TlCu(SeO4)(OH) in P2_1/m was studied in r²SCAN+U, where its Curie Weiss temperature equals -26 K.